First-principles data

Formula & Space group & Functional & Maximum local magnetic moment [Bohr magnetons] & μ_0M_s [T] & Absolute spin polarisation at the Fermi level [%] & Energy of the lowest non-ferromagnetic order relative to the ferromagnetic state [meV per magnetic atom] \\
\hline
V$_{2}$TiN & #129 & r2SCAN meta-GGA & 0.92 & 0.00 & 0.00 & -34 \\